With r²SCAN+rVV10, we obtain for Ge1 Si2 (space group No. 141) a conventional cell volume of 249.4 Å³ and a number of atoms in the cell of 12.
Calculations on Ba2AsVO6 (space group P4/mmm) with PBE yield a volume of the unit cell of 132.9 Å³, a number of atoms in the cell of 10 and a volume per atom of 13.29 Å³.
Calculations on Mg6 Si1 Zn1 (space group No. 200) with r²SCAN yield a cell volume of 157.3 Å³ and a number of atoms in the cell of 8.
Calculations on Al4 Ga1 In3 O12 (space group No. 146) with MACE-MPA-0 (machine-learned potential) yield a unit cell volume (hexagonal axes, 60 atoms) of 616.8 Å³.
Calculations on Al4 O7 Sr1 (space group No. 15) with r²SCAN yield a volume of the unit cell (48 atoms) of 628.3 Å³.
Calculations on C3 Ti4 (space group No. 65) with GFN1-xTB (tight binding) yield a volume of the conventional unit cell of 155.3 Å³, a number of atoms in the cell of 14 and a volume per atom of 11.09 Å³.
Calculations on As2 Ni1 Sr1 Ti1 (space group No. 119) with PET-OMat-S (machine-learned potential) yield a cell volume V (Z = 2) of 204.8 Å³.
With r²SCAN+rVV10, we obtain for As2 Bi2 Cs5 In2 Rb1 (space group No. 5) a conventional cell volume of 1036 Å³ and a number of atoms in the cell of 24.